{"compound": "LuNiSi₃", "space_group": "Cmmm", "method": "PBE0", "volume of the conventional unit cell [Å³]": 312.2, "number of atoms in the cell": 20, "volume per atom [Å³]": 15.61}